[HSE] silver disilicate (P2/c, No. 13): calculated E_gap = 1.60 eV